Calculated properties

At the r2SCAN level, Ca₃Ni₃Ga₈ [Immm] shows an absorption cross section per particle volume (C_abs/V) for a small sphere immersed in water, 400 to 700 nm of 16 μm²/μm³ and an absorption cross section per particle volume (C_abs/V) for a small sphere immersed in water, 700 to 1350 nm of 5.0 μm²/μm³. At the r2SCAN+rVV10 level, SbP₂ [C2/m] shows an absorption cross section per particle volume (C_abs/V) for a small sphere immersed in water, 400 to 700 nm of 12 μm²/μm³ and an absorption cross section per particle volume (C_abs/V) for a small sphere immersed in water, 700 to 1350 nm of 6.4 μm²/μm³. At the r2SCAN level, SrPt5 [P6/mmm] shows an absorption cross section per particle volume (C_abs/V) for a small sphere immersed in water, 400 to 700 nm of 15 μm²/μm³ and an absorption cross section per particle volume (C_abs/V) for a small sphere immersed in water, 700 to 1350 nm of 4.1 μm²/μm³. According to r2SCAN, YScMgRu [P4mm] has an absorption cross section per particle volume (C_abs/V) for a small sphere immersed in water, 400 to 700 nm of 19 μm²/μm³ and an absorption cross section per particle volume (C_abs/V) for a small sphere immersed in water, 700 to 1350 nm of 6.0 μm²/μm³.